First-principles data

ordered Hf<sub>0.5</sub>Zr<sub>0.5</sub>O<sub>2</sub> [#7], O vacancy defect complexed with a W dopant on a Hf site, an ordered alloy
functional: r²SCAN
remark: some electrons of W_Hf–v_O(-4) may be the host's own; some electrons of W_Hf(-3) may be the host's own
binding energy (positive if they attract) (W_Hf(-3) + v_O(-1) → W_Hf–v_O(-4)): 1.48 eV

monoclinic hafnium dioxide [#14], F interstitial complexed with a La dopant on a Hf site
functional: HSE06
remark: the host may rearrange around La_Hf–F_i(+1); a lower state of La_Hf–F_i(+1) may be missing; F_i(+1) can rearrange into a lower defect; F_i can rearrange into a lower defect
binding energy (positive if they attract) (La_Hf(0) + F_i(+1) → La_Hf–F_i(+1)): 2.32 eV